Simulation summary

PBEsol on HSE06 bands + SOC run on CuAu-ordered Ga2AsP (P-4m2), holes finished: energy of the highest-frequency phonon mode = 45 meV